Simulation summary

Ag6BiSbSe6 in #146 was studied in AM05, where its atomic volume equals 23 A^3/atom.